First-principles data

Within LDA, MgPd2Pt in P4/mmm is found to have a unit-cell volume of 58.19 Å³ and a number of formula units Z of 1.
K2Au2SeS in Pmc21 was studied in PET-MAD-S 1.6 (machine-learned potential), where its unit-cell volume (12 atoms) equals 386.3 Å³.